HgMgAs (P-1); r²SCAN; unit cell volume: 158.4 Å³; number of formula units Z: 2
FeAg2O4 (Fddd); r2SCAN+U; unit cell volume (56 atoms): 740.9 Å³; volume per atom: 13.23 Å³
AgPd2Y (P4/mmm); r²SCAN; unit cell volume: 71.64 Å³; number of atoms in the cell: 4
Cl (P21/c); r2SCAN+D3(BJ) (remark: doubtful); cell volume (4 atoms): 107.6 Å³
Al2GaCu2 (P3m1); PBEsol; unit-cell volume: 72.37 Å³; number of atoms in the cell: 5
ZrBe2N2 (P-3m1); r2SCAN+rVV10; cell volume V (Z = 1): 42.45 Å³
LuAlSi2O7 (C2); r2SCAN+rVV10; unit cell volume: 235.1 Å³; number of atoms in the cell: 22
Al15Zr7HfLu17C32 (Cm); r²SCAN; volume of the conventional unit cell (Z = 2): 1902 Å³